First-principles data

C6H4CrErNO6 (P2_12_12_1, orthorhombic) by r2SCAN+rVV10 -> Cr quadrupolar coupling magnitude 13.5 MHz, max. NQR freq. (Cr) 7.11 MHz
Na2Mn2S3 (C2/c) by DFT-r2SCAN -> net spin moment 0.00 μB/atom
C12H13BrO3 (P2_1, monoclinic) by r2SCAN+rVV10 -> K/G 1.98, speed of longitudinal sound waves 3.59 km/s, transverse sound velocity 1.98 km/s, mean sound velocity v_m 2.20 km/s, T_Debye 314 K, minimum lattice thermal conductivity κ_min 0.96 W/m·K
PdNiY6 (Pmc2_1, orthorhombic) by DFT-r2SCAN -> net spin moment 0.18 μB/atom